Calculations on potassium sulfite (P-3m1) with r2SCAN yield a convex hull distance ΔE<sub>hull</sub> of 86 meV atom⁻¹, a cohesion energy of 4.06 eV per atom and a ρ of 2.47 g cm⁻³.
With r2SCAN, we obtain for AlGa<sub>5</sub>P<sub>2</sub>As<sub>4</sub> (Pmm2) a calculated E<sub>gap</sub> of 1.57 eV.
Calculations on Ni<sub>3</sub>La<sub>2</sub>Si<sub>6</sub> (Cmmm) with r2SCAN yield an elastic stiffness C44 of 98.3 GPa, an elastic stiffness C55 of 69.3 GPa and an elastic stiffness C66 of 105 GPa.
Calculations on BiNaFr<sub>2</sub>H<sub>2</sub>F<sub>4</sub> (I4/mmm) with r²SCAN+D3(BJ) yield a lowest zone-center optical phonon frequency (negative if imaginary) of 53.84 cm^-1, an average high-frequency dielectric constant of 3.070, a zero-frequency electronic refractive index (directional average) of 1.752 and a refractive index difference n<sub>e</sub> − n<sub>o</sub> of 0.177.